Task: estimate the r2SCAN with HSE06 band edges result for the point defect O(i) in NaPrO2 [I41/amd] (at the defect's most favorable μ limit).
Answer: formation energy ΔE_f with the Fermi level at the center of the bandgap 1.32 eV

Q: What does r2SCAN with HSE06 band edges give for the point defect Vac(O) in m-LaVO4 (Wyckoff position 4e (0.39, 0.22, 0.12), at the chemical potential limit most favorable to the defect) (remark: further charges may be stable)?
A: The formation energy ΔE_f with the Fermi level at the center of the bandgap is -0.57 eV.

Q: What does r2SCAN with HSE06 band edges give for the point defect V(Ag) in Ag3SbS4 [I-42m] (2a position (0, 0, 0), optimal growth conditions for forming this defect)?
A: The formation energy ΔE_f with the Fermi level at the center of the bandgap is 0.68 eV.

Q: What does r2SCAN with HSE06 band edges give for the point defect Ga(Si) in NaSi [C2/c] (Wyckoff position 8f (0.06, 0.2, 0.69), at the chemical potential limit most favorable to the defect)?
A: The formation energy ΔE_f with the Fermi level at the center of the bandgap is 0.62 eV.

Task: estimate the r2SCAN with HSE06 band edges result for P on As's site in zinc-blende GaAs [F-43m] (in the growth that favours it most).
Answer: formation energy ΔE_f with the Fermi level at the center of the bandgap 0.05 eV

Task: estimate the r2SCAN+rVV10 with HSE06 band edges result for the point defect H(i) in HgCd3Te4 [P-43m] (at the defect's most favorable μ limit) (remark: further charges may be stable).
Answer: formation energy ΔE_f with the Fermi level at the center of the bandgap 1.64 eV

Task: estimate the r2SCAN with HSE06 band edges result for the point defect Ga(Al) in Cu2GaAlO4 [P-3m1] (at the defect's most favorable μ limit).
Answer: formation energy ΔE_f with the Fermi level at the center of the bandgap 0.06 eV

Task: estimate the r2SCAN+rVV10 with HSE06 band edges result for the point defect V(Se) in AgBi2Se3Cl [P21/m] (Wyckoff position 2e (0.69, 0.25, 0.59), at the chemical potential limit most favorable to the defect) (remark: further charges may be stable).
Answer: formation energy ΔE_f with the Fermi level at the center of the bandgap 0.90 eV

Task: estimate the r2SCAN+rVV10 with HSE06 band edges result for the point defect Cl(Se) in InSiSe3 [C2/m] (4i site at (0.31, 0, 0.39), under the growth conditions most favorable for the defect).
Answer: formation energy ΔE_f with the Fermi level at the center of the bandgap 0.55 eV

Task: estimate the r2SCAN+rVV10 with HSE06 band edges result for the point defect O(Se) in LaSe2 [P21/c] (Wyckoff position 4e (0.13, 0.74, 0.13), at the chemical potential limit most favorable to the defect).
Answer: formation energy ΔE_f with the Fermi level at the center of the bandgap 1.68 eV

Task: estimate the r2SCAN+rVV10 with HSE06 band edges result for Sn on Ga's site in Ga2Te3 [Cc] (site 4a at 0.03 0.25 0.5, in the growth that favours it most).
Answer: formation energy ΔE_f with the Fermi level at the center of the bandgap 0.89 eV

Q: What does r2SCAN+rVV10 with HSE06 band edges give for Ho on Cd's site in Mg2Cd3TeS4 [I-4m2] (site 2a at 0 0 0, in the growth that favours it most)?
A: The formation energy ΔE_f with the Fermi level at the center of the bandgap is 1.03 eV.